Calculated properties

When tetragonal Sn$_2$CdZnSb$_4$ (space group I$\bar{4}$) is calculated with B3PW91, the volume of the conventional unit cell is 536.6 Å³ and the number of formula units Z is 2.
When trigonal PdCoFe (space group P3m1) is calculated with EAM (force field), the volume of the conventional unit cell is 38.09 Å³ and the number of atoms in the cell is 3.
When Rh2O3(II)-type gallium oxide is calculated with DFT-LDA, the volume of the conventional unit cell is 186.2 Å³ and the number of formula units Z is 4.
We ran r2SCAN+rVV10 on monoclinic AgAuO$_2$H$_2$ (space group C2) and found that its volume of the conventional unit cell (12 atoms) is 141.5 Å³ and its volume per atom is 11.79 Å³.